rhombohedral Mn$_3$SnBi in #166
functional: DFT-r2SCAN
volume of the conventional unit cell (hexagonal axes): 614.4 Å³
number of atoms in the cell: 30
volume per atom: 20.48 Å³

orthorhombic Y$_2$PtP in #38
functional: DFT (LDA)
cell volume V (Z = 2): 163.8 Å³